formula & symmetry & functional & electron mobility along the field by Monte Carlo [cm²/(V s)] & mean energy of electrons at 300 kV/cm [eV] & mean velocity of electrons over their first 50 nm at 300 kV/cm [10⁷ cm/s] & drift velocity of electrons at 300 kV/cm [10⁷ cm/s] \\
\hline
Sn₂O₃ (tin oxide) & R3̄, no. 148 & ensemble Monte Carlo (on r2SCAN's valleys corrected by HSE06) & 100 & 0.086 & 1.09 & 1.12 \\